Simulation summary

r2SCAN+U gives Cr8O48ScTe8Y7 in No. 2 a volume of 12.1 Å³/atom.